DFT results

Bi2In2Te5 (space group P-3m1) / r²SCAN+rVV10 / Fermi-level DOS projected onto Bi 6s orbitals (per eV per Bi atom): 0.015 / Fermi-level DOS projected onto Bi 6p orbitals (per eV per Bi atom): 0.58 / Fermi-level DOS projected onto In 5s orbitals (per eV per In atom): 0.33 / Fermi-level DOS projected onto In 5p orbitals (per eV per In atom): 0.25 / Fermi-level DOS projected onto Te 5s orbitals (per eV per Te atom): 0.025 / Fermi-level DOS projected onto Te 5p orbitals (per eV per Te atom): 0.30
BaPt<sub>3</sub>Ag<sub>2</sub> (space group P6/mmm) / DFT (r2SCAN) / principal component of the electric field gradient at the barium site: 2.15 ×10²¹ V/m² / Ba quadrupolar asymmetry parameter η<sub>Q</sub>: 0.00 / magnitude of the Ba quadrupole coupling constant: 12.3 MHz / highest ν<sub>NQR</sub>(Ba): 6.13 MHz / principal component of the electric field gradient at the silver site: -15.5 ×10²¹ V/m² / Ag quadrupolar asymmetry parameter η<sub>Q</sub>: 0.00
Hf6RuZn5 (space group Cmmm) / DFT (r2SCAN) / electronic DOS at the Fermi energy: 0.19 per eV per atom
SrSiO<sub>3</sub>(11-1) [C2/c] with a BaMg<sub>2</sub>P<sub>2</sub>(10-11) [P-3m1] overlayer / r²SCAN+rVV10 with HSE06 band edges / valence band discontinuity ΔE<sub>v</sub> (positive if higher in BaMg<sub>2</sub>P<sub>2</sub>): 3.97 eV / conduction band discontinuity ΔE<sub>c</sub> (positive if higher in BaMg<sub>2</sub>P<sub>2</sub>): -0.74 eV